With r²SCAN+rVV10, we obtain for trigonal terbium copper telluride (TbCuTe$_2$) (space group P3m1) a volume of the unit cell (Z = 1) of 111.0 Å³. With revPBE+D3, we obtain for S (space group P3221) a volume of the unit cell (3 atoms) of 72.40 Å³ and a volume per atom of 24.13 Å³. With DFT (PBEsol), we obtain for tetragonal actinium platinum beryllium carbide (AcPt$_2$Be$_2$C) (space group I4/mmm) a volume of the unit cell of 180.7 Å³, a number of formula units Z of 2 and a volume per atom of 15.06 Å³. Calculations on orthorhombic BaAg$_2$GeTe$_4$ (space group I222) with HSE06 hybrid DFT yield a volume of the unit cell (Z = 2) of 532.5 Å³. With PET-OMat-S (machine-learned potential), we obtain for cubic Zn$_4$Se$_3$S (space group Pm-3m) a volume of the unit cell (8 atoms) of 150.6 Å³ and a volume per atom of 18.83 Å³. With HSE12, we obtain for cubic MgIr$_2$Ga intermetallic (space group Fm-3m) a volume of the unit cell of 222.5 Å³ and a number of atoms in the cell of 16. Calculations on monoclinic CrPS$_4$ (space group C2/m) with r²SCAN+rVV10 yield a volume of the unit cell (Z = 4) of 486.1 Å³. With BLYP, we obtain for orthorhombic RhCu$_3$ intermetallic (space group Cmme) a volume of the unit cell of 215.1 Å³ and a number of formula units Z of 4. With HSE12s, we obtain for tetragonal scandium silver sulfide (ScAgS$_2$) (space group P-42$_1$m) a volume of the unit cell (8 atoms) of 155.5 Å³ and a volume per atom of 19.44 Å³. Calculations on trigonal LiTlTiF6 (space group P312, No. 149) with r2SCAN meta-GGA yield a volume of the unit cell of 141.9 Å³ and a number of atoms in the cell of 9. Calculations on triclinic CuC$_2$N$_2$Se$_2$ (space group P-1) with rVV10 yield a volume of the unit cell (7 atoms) of 133.1 Å³. Calculations on orthorhombic scandium strontium tantalum oxide (ScSr$_2$TaO$_6$) (space group Pmm2) with DFT (PBE) yield a volume of the unit cell (Z = 1) of 136.4 Å³. With HSE06 hybrid DFT, we obtain for zinc-blende ZnSe (space group F-43m) a volume of the unit cell (Z = 4) of 185.4 Å³. Calculations on rhombohedral In$_6$AlAs$_6$Sb (space group R3m) with HISS+SOC yield a volume of the unit cell (hexagonal axes, 42 atoms) of 1173 Å³ and a volume per atom of 27.92 Å³. With r²SCAN+U, we obtain for Ba2MnO4 (space group Pnma) a volume of the unit cell of 465.9 Å³ and a number of atoms in the cell of 28. With PW91, we obtain for trigonal SnGe$_5$Si$_2$ (space group P3m1) a volume of the unit cell of 194.5 Å³ and a number of formula units Z of 1. With r2SCAN meta-GGA, we obtain for tetragonal YMn4C4 (space group I4/m, No. 87) a volume of the unit cell (18 atoms) of 194.4 Å³. Calculations on NdFeSi (space group P4/nmm) with MACE-MPA-0 (machine-learned potential) yield a volume of the unit cell of 116.3 Å³ and a number of formula units Z of 2. Calculations on hexagonal BaHOBr (space group P6$_3$mc) with HSE06 hybrid DFT yield a volume of the unit cell of 190.9 Å³ and a number of atoms in the cell of 8. Calculations on tetragonal nickel gallium phosphide (Ni$_{14}$GaP) (space group P4/mmm) with r2SCAN meta-GGA yield a volume of the unit cell (Z = 1) of 169.9 Å³ and a volume per atom of 10.62 Å³. With r2SCAN meta-GGA, we obtain for Y3CoZn (space group C2/m) a volume of the unit cell (20 atoms) of 484.0 Å³. With PET-OMat-S (machine-learned potential), we obtain for rhombohedral Rh$_2$Ni$_3$ intermetallic (space group R-3m) a volume of the unit cell (hexagonal axes) of 185.3 Å³ and a number of formula units Z of 3. Calculations on orthorhombic CsInI4 (space group F222, No. 22) with DFT (PBE) yield a volume of the unit cell of 10460 Å³ and a number of formula units Z of 12. With r2SCAN meta-GGA, we obtain for tetragonal magnesium cadmium mercury telluride (Mg$_2$CdHgTe$_4$) (space group I-4) a volume of the unit cell of 552.4 Å³, a number of formula units Z of 2 and a volume per atom of 34.52 Å³.